Calculated properties

r2SCAN meta-GGA gives RbNa5Be8O11 in P-1 (at 300 K) a lattice thermal conductivity along the a axis within a single 100 nm grain of 1.9 W/m·K, a lattice thermal conductivity along the b axis within a single 100 nm grain of 1.8 W/m·K and a lattice thermal conductivity κL of an individual 100 nm crystallite along the c axis of 0.87 W/m·K.

r2SCAN meta-GGA gives Na2CuPt2O6 in C2/m a separation of the two highest valence bands in the VBM spin channel of 0.46 eV.

PET-OMAD-S (machine-learned potential) predicts that ScAlN2 in R-3m, no. 166 (7.5 GPa) has a lowest optical phonon frequency at Γ (imaginary shown as negative) of 233.2 1/cm, an average lattice thermal conductivity at 300 K of 30.26 W/m·K, a lattice thermal conductivity κ⊥ (normal to c) at 300 K of 31.13 W/m·K, a κL along the c axis at 300 K of 28.53 W/m·K and an orientation-averaged phonon thermal conductivity at 300 K for isotopically pure material of 30.27 W/m·K.

DD-RSH-CAM gives an arsenic dopant on a molybdenum site in 2H-MoS2 a (0/1-) acceptor level above the valence band of 0.36 eV and a (0/1-) acceptor level below the conduction band of 1.11 eV.